We ran r2SCAN on zinc-blende SiGe (space group F-43m, no. 216) and found that its unit-cell volume is 171.7 Å³ and its number of atoms in the cell is 8.
We ran r2SCAN on SmNiSb$_{2}$ (space group P4/nmm, no. 129) and found that its unit-cell volume (8 atoms) is 184.2 Å³.
When ZrAuZn (space group P6$_{3}$/mmc, no. 194) is calculated with r2SCAN-L, the unit-cell volume is 106.8 Å³ and the number of formula units Z is 2.
We ran r2SCAN on NaLi$_{2}$S (space group P-3m1, no. 164) and found that its unit-cell volume is 173.7 Å³ and its number of atoms in the cell is 8.
When CsCl-type KCl is calculated with PBE, the unit-cell volume is 56.21 Å³ and the number of atoms in the cell is 2.
We ran r2SCAN+SOC on Zr$_{4}$PdAu (space group Cmmm, no. 65) and found that its unit-cell volume (Z = 2) is 247.0 Å³.
We ran WC on Ag2Ga2STe3 (space group C2) and found that its unit-cell volume (16 atoms) is 443.5 Å³.
When NbSi (space group Cmcm, no. 63) is calculated with PBEsol, the unit-cell volume is 121.0 Å³ and the number of formula units Z is 4.
We ran PBEsol on Nb$_{2}$SnS (space group Imm2, no. 44) and found that its unit-cell volume (8 atoms) is 143.7 Å³.
We ran r2SCAN on MoNb$_{2}$W$_{5}$ (space group Cmcm, no. 63) and found that its unit-cell volume is 522.7 Å³, its number of formula units Z is 4 and its volume per atom is 16.33 Å³.
When Cu$_{3}$ZnN (space group Pm-3m, no. 221) is calculated with r2SCAN, the unit-cell volume is 59.01 Å³ and the number of formula units Z is 1.
We ran LDA on AgIn3P2Se2 (space group P-4m2) and found that its unit-cell volume is 205.2 Å³ and its number of formula units Z is 1.
When URhPtGaSi (space group Cmme, no. 67) is calculated with r2SCAN, the unit-cell volume (Z = 4) is 357.8 Å³.
When CuSiP$_{2}$ (space group I-42d, no. 122) is calculated with r2SCAN, the unit-cell volume is 283.6 Å³, the number of atoms in the cell is 16 and the volume per atom is 17.72 Å³.
When RbO$_{4}$Cl (space group I-42m, no. 121) is calculated with PBEsol, the unit-cell volume (Z = 2) is 231.1 Å³ and the volume per atom is 19.26 Å³.
We ran HSE06 on La$_{2}$Ru$_{2}$Zn (space group Immm, no. 71) and found that its unit-cell volume (Z = 2) is 213.2 Å³.